compound, space group, theory, DMC correction to the cohesive energy [eV per atom]
tetragonal Sr5B4SeO14, "P4/mnc, #128", "diffusion Monte Carlo on cohesion (with LDA's fixed nodes, against r2SCAN)", -0.09